Calculated properties

ordered GaAl$_{2}$O$_{5}$ in Pnnm, substitutional zinc on the gallium site (ZnGa) | the study of a defect (r2SCAN, along one configuration coordinate) | full width at half height of the defect luminescence band at room temperature: 0.99 eV | defect Huang-Rhys factor S: 17.8
β-Ga$_{2}$Se$_{3}$ in Cc, substitutional phosphorus on the selenium site (PSe) | the study of a defect (r2SCAN, along one configuration coordinate) | full width at half height of the defect luminescence band at room temperature: 0.36 eV | defect Huang-Rhys factor S: 21.0